MgAl2BiSbTe (space group #156) | r²SCAN+rVV10 | conventional cell volume (6 atoms): 188.1 Å³ | volume per atom: 31.35 Å³
Co2N (space group Pnnm) | MS0 (remark: doubtful: it relaxed to a cell whose proportions differ from the given one's by over 8%) | conventional cell volume: 53.23 Å³ | number of formula units Z: 2 | volume per atom: 8.871 Å³
ordered W0.5Mo0.5 (space group #129) | r²SCAN+SOC | unit-cell volume (8 atoms): 126.3 Å³
ZnPb4SeTe4 (space group #44) | DFT (PBEsol) | conventional cell volume (Z = 2): 806.1 Å³
CsNp2O7 (space group #7) | r2SCAN meta-GGA | unit cell volume: 366.8 Å³ | number of atoms in the cell: 20
Ta4Cr2C3 (space group #156) | HISS+SOC | unit-cell volume: 109.7 Å³ | number of formula units Z: 1
LaGa6Si (space group #123) | BEEF-vdW | conventional cell volume: 164.7 Å³ | number of atoms in the cell: 8
Pd2TlSb (space group #187) | r2SCAN meta-GGA | cell volume (Z = 1): 83.60 Å³